Simulation summary

crystal; symmetry; case; method; remark; result
MgNiF4; I41md; -; r²SCAN+U; -; "energy above hull 1 meV/atom; density 4.00 g/cm³"
BaZnSn2F8; P-1, #2; -; r²SCAN+rVV10; without LO-TO splitting; top optical phonon 439 cm-1
wurtzite BeTe; -; -; r²SCAN shifted to the HSE06 gap + SOC; -; "onset of direct absorption at 1 per μm 3.84 eV; theoretical onset above band gap 1.22 eV; onset of direct absorption at 10 per μm 4.35 eV; direct absorption at 589 nm 0.00 per μm; efficiency of an ideal solar cell 0.5 μm thick by direct absorption 0.2 %"
C4H16Cl2N8NiS4; I4, #79; -; r²SCAN+rVV10 shifted to the HSE06 gap; -; "refractive index at 589 nm (across c) 1.83; refractive index at 589 nm (along c) 1.78"
PdSnS; Pca21; electrons; r²SCAN + SOC; The undoped crystal's own electrons and holes change the coefficient by 10 μV/K or more up to 10¹⁸ per cm³ at 300 K, up to 10¹⁹ at 600 K and up to 10²⁰ at 900 K, and the second set's often at heavier doping and lower temperature too. Those values hang on the gap, and on giving electrons and holes the same relaxation time. r2SCAN usually makes a gap too narrow. HSE06 gives these bands a gap of 0.33 eV; "Seebeck coefficient at 300 K (doping 1e+18 per cm³) -295 μV/K; Seebeck coefficient at 300 K (doping 1e+19 per cm³) -222 μV/K; Seebeck coefficient at 300 K (doping 1e+20 per cm³) -105 μV/K; Seebeck coefficient at 300 K (doping 1e+21 per cm³) -36 μV/K"
Ti4SiN2; Cmcm; -; isotropic Eliashberg theory in r²SCAN; -; superconducting temperature by isotropic Eliashberg theory 0.6 K
As2S1.875O1.125; P21/c, #14; chemically disordered alloy; HSE; The cell didn't keep the structure that is given, since its atoms moved up to 1.7 Å from their sites and it was strained by 7%, so its values are those of a distorted form; theoretical band gap with spin-orbit coupling 3.13 eV
LTT Nd2NiO4; -; -; r²SCAN+U and HSE06; -; static permittivity 18.3